Task: estimate the r2SCAN result for CsCl-type TiZn.
Answer: unit cell volume (2 atoms) 30.46 Å³

Task: estimate the r2SCAN result for BaCaIn2AsP (space group C2/m).
Answer: unit cell volume 688.6 Å³ and number of atoms in the cell 24

Task: estimate the HSE06 result for cubic Na16In4SnTe12 (space group I23).
Answer: unit cell volume 2050 Å³ and number of formula units Z 2

Q: What does r2SCAN+D4 give for tetragonal PoAlGaS4 (space group I-4)?
A: The unit cell volume is 335.4 Å³ and the number of atoms in the cell is 14.

Q: What does PBEsol give for Zn2SeS (space group Pmn21)?
A: The unit cell volume is 166.2 Å³ and the number of formula units Z is 2.

Task: estimate the PBE result for wurtzite gallium antimonide (space group P6_3mc).
Answer: unit cell volume 119.9 Å³ and number of formula units Z 2

Task: estimate the r2SCAN result for orthorhombic VFe2Pd6 (space group Fmmm) (remark: doubtful).
Answer: unit cell volume (36 atoms) 513.3 Å³ and volume per atom 14.26 Å³

Task: estimate the PBEsol result for ScGaSb2 (space group P3m1).
Answer: unit cell volume 127.3 Å³, number of atoms in the cell 4 and volume per atom 31.84 Å³